[r2SCAN] GdNiBi in F-43m, at 600 K: frequency below which heat is carried in 100 nm grains (50%) = 72 cm-1, frequency below which heat is carried in 100 nm grains (90%) = 116 cm-1
[r²SCAN+U] TaMnMg2O6 in P1, evaluated at temperature T = 300 K: frequency below which heat is carried in 100 nm grains (50%) = 88 cm-1, frequency below which heat is carried in 100 nm grains (90%) = 296 cm-1
[r²SCAN+U] Ca2Mn3O8 in C2/m, at 600 K: frequency below which heat is carried in 100 nm grains (50%) = 111 cm-1, frequency below which heat is carried in 100 nm grains (90%) = 282 cm-1
[r2SCAN] Cu2BaSiSeS3 in P1, evaluated at temperature T = 300 K: frequency below which heat is carried in 100 nm grains (50%) = 40 cm-1, frequency below which heat is carried in 100 nm grains (90%) = 121 cm-1
[r²SCAN+rVV10] InSbSe2 in R-3m, at 300 K: frequency below which heat is carried in 100 nm grains (50%) = 44 cm-1, frequency below which heat is carried in 100 nm grains (90%) = 110 cm-1
[r2SCAN] Ga2InN3 in Cc, evaluated at temperature T = 300 K: frequency below which heat is carried in 100 nm grains (50%) = 121 cm-1, frequency below which heat is carried in 100 nm grains (90%) = 226 cm-1
[r2SCAN] NbGdSr2O6 in P2_1/c, evaluated at temperature T = 300 K: frequency below which heat is carried in 100 nm grains (50%) = 69 cm-1, frequency below which heat is carried in 100 nm grains (90%) = 212 cm-1
[r²SCAN+U+rVV10] PdMn3O8 in R-3m, evaluated at temperature T = 300 K: frequency below which heat is carried in 100 nm grains (50%) = 146 cm-1, frequency below which heat is carried in 100 nm grains (90%) = 295 cm-1